crystal  symmetry  system  theory  result
SrFeAlO4  I-4  -  r2SCAN+U  S_vib(50 K) 18.9 J/(mol K); S_vib(100 K) 48.3 J/(mol K); S_vib(200 K) 105.7 J/(mol K); S_vib(298 K) 152.6 J/(mol K); S_vib(600 K) 255.5 J/(mol K); S_vib(1000 K) 339.5 J/(mol K)
Al4 Ru5 Zr1  P4/mmm, #123  -  r2SCAN  formation energy relative to the convex hull 45 meV/atom; crystal binding energy relative to isolated atoms 5.84 eV/atom; electronic DOS g(EF) 0.75 per eV per atom; bare Sommerfeld coefficient 17.6 mJ/(mol K²); ρ_calc 8.29 g/cm3
Mo1 Ru1 Si1  P-6m2, #187  -  PBEsol+DMFT  γel 3.483 mJ/(mol K²)
La1 P4 Rh6  P-6m2, #187  -  r2SCAN  formation energy relative to the convex hull 79 meV/atom; crystal binding energy relative to isolated atoms 5.50 eV/atom; electronic DOS g(EF) 0.45 per eV per atom; bare Sommerfeld coefficient 11.7 mJ/(mol K²); ρ_calc 9.13 g/cm3
Fe1 O6 Sr1 Te1  C2, #5  -  r2SCAN+U  isochoric heat capacity CV at T = 50 K 28.8 J/(mol K); isochoric heat capacity CV at T = 100 K 70.2 J/(mol K); isochoric heat capacity CV at T = 200 K 132.3 J/(mol K); isochoric heat capacity CV at T = 298 K 168.3 J/(mol K); isochoric heat capacity CV at T = 600 K 207.0 J/(mol K); isochoric heat capacity CV at T = 1000 K 217.8 J/(mol K)
O1 Se2 Sr1 V1  C2/m, #12  -  r2SCAN  formation energy relative to the convex hull 98 meV/atom; crystal binding energy relative to isolated atoms 4.79 eV/atom; electronic DOS g(EF) 0.28 per eV per atom; bare Sommerfeld coefficient 3.30 mJ/(mol K²); ρ_calc 5.31 g/cm3
CaMgSn  P4/nmm  -  r2SCAN  isochoric heat capacity CV at T = 50 K 24.9 J/(mol K); isochoric heat capacity CV at T = 100 K 51.0 J/(mol K); isochoric heat capacity CV at T = 200 K 67.2 J/(mol K); isochoric heat capacity CV at T = 298 K 71.1 J/(mol K); isochoric heat capacity CV at T = 600 K 73.8 J/(mol K); isochoric heat capacity CV at T = 1000 K 74.4 J/(mol K)
Au1 Mg1 Sc1  Pnma, #62  -  r2SCAN  formation energy relative to the convex hull 0.0 meV/atom; crystal binding energy relative to isolated atoms 3.72 eV/atom; electronic DOS g(EF) 0.48 per eV per atom; bare Sommerfeld coefficient 3.42 mJ/(mol K²); ρ_calc 7.48 g/cm3; formation enthalpy with spin-orbit coupling -0.695 eV/atom
O4 Ru1 Si1  Cmmm, #65  -  PBEsol+DMFT  γel 27.858 mJ/(mol K²)
N4 Ta1 Ti4  I4/m, #87  -  r2SCAN  S_vib(50 K) 4.5 J/(mol K); S_vib(100 K) 28.8 J/(mol K); S_vib(200 K) 91.8 J/(mol K); S_vib(298 K) 151.2 J/(mol K); S_vib(600 K) 284.4 J/(mol K); S_vib(1000 K) 393.3 J/(mol K)
ZrNiZnAl  P-6m2  -  PBEsol+DMFT  γel 3.648 mJ/(mol K²)
Co3 Ni3 Pt1  P63/m, #176  (0001) surface, 10.2 Å thick layer  PBEsol+DMFT  γel 197.26 mJ/(mol K²)